{"compound": "Cd₂HgZnS₄", "space_group": "P4̄m2", "method": "LDA", "second-order elastic constant C13 [GPa]": 64.68, "second-order elastic constant C33 [GPa]": 90.58, "second-order elastic constant C44 [GPa]": 29.52, "polycrystalline Poisson's ratio ν (Hill average)": 0.369, "polycrystalline longitudinal elastic wave velocity v_l [km s⁻¹]": 4.191, "transverse sound velocity v_t of the polycrystalline aggregate [km s⁻¹]": 1.910}